Calculated properties

## Fe3Co (space group P4/mmm)
r²SCAN+DMFT at 600 K with a fixed double counting results
magnetic-ion share of the DMFT DOS at the gap edge where that share is smaller (0 if gapless or if a wide band sets the gap): 0.00 %
DMFT lasting moment m averaged over the Fe sites: 1.92 μ_B

## MnPO4·H2O (space group C2/c)
HSE06 results
size of the largest magnetic moment inside any manganese atomic sphere: 3.33 μ_B

## SrCF (space group C2/m), S on F's site, in the growth that favours it most
r²SCAN with HSE06 band edges results
formation energy (EF = Eg/2): 3.39 eV

## Zn2GaPN4 (space group I-4)
r2SCAN results
average QTAIM atomic volume of Zn: 10.3 Å3
average QTAIM atomic volume of Ga: 8.9 Å3
average QTAIM atomic volume of P: 3.6 Å3
average QTAIM atomic volume of N: 12.9 Å3

## MnSiO3 (space group R-3)
PET-OMat-S (machine-learned potential) results
remark: without LO-TO splitting
highest optical phonon frequency at Γ: 749 cm-1

## AgCu2Al (space group P-6m2)
PBEsol results
elastic Debye temperature θD: 357.3 K

## TaCrIr2 (space group P4/mmm)
r2SCAN results
Ta 5d electron count per atom (filled states): 3.9
mean energy of the filled tantalum 5d states measured from the Fermi level: -3.60 eV
Cr 3d electron count per atom (filled states): 4.9
mean energy of the filled chromium 3d states measured from the Fermi level: -2.20 eV
Ir 5d electron count per atom (filled states): 7.9
mean energy of the filled iridium 5d states measured from the Fermi level: -3.50 eV

## CuMgP4O12 (space group C2/c)
r2SCAN results
E_above_hull: 4 meV atom⁻¹
cohesive energy: 5.24 eV/atom
density ρ: 3.20 g cm⁻³

## LiNpSb2 (space group P4/nmm)
r2SCAN results
maximum local magnetic moment: 3.84 μ_B
magnetization: 0.00 T
abs(P(EF)): 0.00 %
FM stabilisation energy against the most favourable competing order: -160 meV per magnetic atom

## CaYAgSe3 (space group C2/m)
r2SCAN results
E_above_hull: 46 meV atom⁻¹
cohesive energy: 4.46 eV/atom
density ρ: 5.26 g cm⁻³

## PtSc6Cl10 (space group P-1)
the study of doping limits (r²SCAN, against HSE06's band edges) results
p-type doping limit relative to the valence band maximum: -0.72 eV
n-type pinning energy below the CBM: -0.06 eV

## antimony(V) oxide (space group C2/c)
HSE06, corrected for spin-orbit coupling results
calculated VBM–CBM gap: 2.44 eV
observed: Sb2O5 (phase not stated): band gap 3.0 eV (anodic passive film on the metal)

## Cs4Mg2PbSn (space group Amm2)
r²SCAN shifted to the HSE06 gap results
calculated E_onset − Eg: 0.42 eV
direct absorption edge (α = 10 μm⁻¹): 1.38 eV
linear absorption coefficient (direct transitions, 589 nm): 67 per μm
ideal solar cell efficiency for a 0.5 μm thick absorber with direct absorption only: 13.1 %

## c-boron nitride, nitrogen on the boron site, in the growth environment that most promotes this defect
r²SCAN with HSE06 band edges results
formation energy (EF = Eg/2): 9.05 eV

## Zn3Ni2Al3S8 (space group P-4)
r2SCAN results
heat of formation: -0.89 eV/atom

## PdAu15 (space group P-6m2)
r2SCAN results
resistivity–mean free path product along the worst axis: 10.3 ×10⁻¹⁶ Ω m²

## LaLuTi2O5S2 (space group I4mm), (1 1 0) face
r2SCAN results
surface formation energy: 0.91 J/m2

## Mg6MnRh5 (space group Cmmm)
r2SCAN results
Mn 3d electron count per atom (filled states): 5.6
mean energy of the filled manganese 3d states measured from the Fermi level: -3.38 eV
Rh 4d electron count per atom (filled states): 8.9
mean energy of the filled rhodium 4d states measured from the Fermi level: -1.87 eV

## gold(III) chloride (space group P21/c)
PBE results
remark: it relaxed far from the starting structure
heat of formation: -0.33 eV/atom
observed: formation enthalpy -118 kJ/mol (monoclinic, 298.15 K)

## NaBaFeH6 (space group F-43m)
r2SCAN results
heat of formation: -0.33 eV/atom

## Y2IrO6 (space group P21/c)
r2SCAN results
C11: 148 GPa
C12: 86.4 GPa
C13: 22.4 GPa
C22: 203 GPa
C23: 81.2 GPa
C33: 74.5 GPa

## PbMg2SnO6 (space group R3), (10-14) face
r2SCAN results
surface formation energy: 1.21 J/m2

## PdFe4 (space group C2/m)
SevenNet-l3i5 (machine-learned potential) results
atomic volume: 12.6 Å³ per atom

## Be2Sn2AsP3 (space group C2)
r2SCAN results
maximum e33 over all directions: 0.09 C m⁻²
maximum longitudinal piezoelectric strain coefficient: 0.6 pC/N
largest shear piezoelectric modulus d: 1.0 pC/N
hydrostatic piezoelectric strain coefficient (magnitude): 0.4 pC/N
max. longitudinal piezo voltage constant g: 5.5 mV m/N
maximum k_t²: 0.0 %

## TaIr3Al2 (space group P4/mmm)
PBEsol results
heat of formation: -0.86 eV/atom

## lutetium iodide (space group R-3)
r²SCAN+rVV10 results
E_above_hull: 0.0 meV atom⁻¹
cohesive energy: 3.78 eV/atom
density ρ: 5.70 g cm⁻³
ΔHf (incl. SOC): -1.519 eV/atom
observed: density 5.6 g/cm³ (BiI3 type, single crystal), formation enthalpy -556 kJ/mol (298 K)

## ZnMnCr4S8 (space group F-43m), start: r²SCAN
G₀W₀@r²SCAN results
G₀W₀(r²SCAN) bandgap: 1.83 eV
minimum spin-conserving direct band gap (r2SCAN+G0W0): 1.83 eV
CBM exchange splitting ΔEex (G₀W₀/r²SCAN): 0.35 eV
exchange splitting of the valence band maximum from G₀W₀ on top of r²SCAN: 0.05 eV

## Fe3Ni12Ga (space group P4/mmm)
r2SCAN results
Ga 4p electron count per atom (filled states): 2.6
mean energy of the filled gallium 4p states measured from the Fermi level: -4.43 eV

## Ca on GaN(10-10)
r2SCAN results
specific interface energy γi: -0.25 J/m2

## Fe4ZnGa (space group C2/m), spins parallel
N12 results
net magnetic moment μ: 1.43 μ_B/atom

## Sr2CoB2O6 (space group C2/m), under biaxial strain of +3% in the (001) plane, other dimensions fixed
r2SCAN results
net magnetic moment μ: 0.27 μ_B/atom

## Ba2RhPdBi4 (space group Amm2)
r²SCAN+rVV10 results
real part of the relative permittivity at 633 nm: -1.2
imaginary permittivity ε″ at 633 nm: 14